According to r2SCAN, rhombohedral SrZrB2O6 in R-3 has a total magnetic moment of 0.00 μB/formula unit.
According to PBEsol+SOC, tetragonal Pt2Pu2Ge in P4/mbm (remark: not the ground state) has a net magnetic moment of 9.06 μB/formula unit.
According to r2SCAN, cubic Fe15Pt in Pm-3m has a magnetic moment of 41.01 μB per formula unit.
At the r²SCAN+rVV10 level, CsMnAmSe3 in Cmcm shows a magnetic moment of 0.00 μB per formula unit.
According to BEEF-vdW, Ni3Li in I4/mmm (remark: another spin order may be lower) has a net magnetic moment of 1.39 μB/formula unit.
According to r²SCAN+rVV10, (O2)BiF6 in P-1 has a magnetic moment per formula unit of 0.00 μB.
At the r2SCAN level, hexagonal Co3U2Si in P63/mmc shows a total magnetic moment of 0.00 μB/formula unit.
According to HSE06, BiAsO4 in I41/amd has a net moment of 0.00 μB/formula unit.
According to r2SCAN, Zn15GeS16 in I-43m has a net moment of 0.00 μB per formula unit.
According to r2SCAN, hexagonal AlZn3V3 in P63/m has a magnetic moment of 0.00 μB/formula unit.
According to revTPSS, CsCl-type BeCu has a magnetic moment of 0.00 μB per formula unit.
At the TASK level, Mg3VO4 in Cmmm shows a magnetic moment of 0.00 μB per formula unit.
At the rev-vdW-DF2 level, orthorhombic SF7B in P212121 shows a net magnetic moment per formula unit of 0.00 μB.
At the r²SCAN+rVV10 level, orthorhombic Be2BaS3 in Cmcm shows a net moment per formula unit of 0.00 μB.
According to PBEsol, orthorhombic NiPtCoCu in Pmmm (remark: another spin order may be lower) has a magnetic moment of 2.66 μB/formula unit.
According to PBE, tau-Ni21Sc2B6 has a magnetic moment of 0.00 μB per formula unit.
At the PBE+U level, HfTi2VO8 in P2 (remark: another spin order may be lower) shows a total spin moment of 1.00 μB/formula unit.
At the HSEsol level, Mn4NiAuN2 in P-6m2 (remark: other calculations of this phase find no net moment) shows a magnetic moment per formula unit of 13.00 μB.
At the PBEsol level, cubic RhFe2 in Fd-3m (remark: another spin order may be lower) shows a magnetic moment of 4.27 μB/formula unit.
According to r²SCAN+rVV10, SnSe in R3m has a total spin moment per formula unit of 0.00 μB.
According to r2SCAN, HfTaSi in Pnma has a magnetic moment of 0.00 μB per formula unit.
According to r2SCAN, tetragonal Si2Te3Se in I-4 has a total magnetic moment of 0.00 μB/formula unit.
At the r2SCAN level, trigonal Bi2Sn in P-3m1 shows a magnetic moment of 0.00 μB/formula unit.
According to r2SCAN, rhombohedral BaSi2 in R3m has a magnetic moment per formula unit of 0.00 μB.
According to HSE06, monoclinic CrNbHfN3 in C2 (remark: another spin order may be lower) has a total magnetic moment of 2.49 μB/formula unit.
At the r²SCAN+rVV10 level, Tl3U2NpSe6 in C2/m shows a net moment of 10.00 μB/formula unit.
According to r2SCAN, monoclinic NiMnSi2 in P21 has a magnetic moment of 0.00 μB/formula unit.
At the r2SCAN level, orthorhombic W3In2O12 shows a total magnetic moment of 0.00 μB/formula unit.
At the r2SCAN level, tetragonal MnLaSbO in P4/nmm (remark: not the ground state) shows a total spin moment of 4.34 μB per formula unit.
At the r2SCAN level, orthorhombic AlCr2F9 in Cmcm shows a net magnetic moment per formula unit of 0.00 μB.
At the r2SCAN level, trigonal CuAl2Co5 in P3m1 (remark: another spin order may be lower) shows a net moment of 7.84 μB per formula unit.
At the r2SCAN level, SbCr2AlO6 in R3 (remark: another spin order may be lower) shows a total magnetic moment of 6.0 μB/formula unit.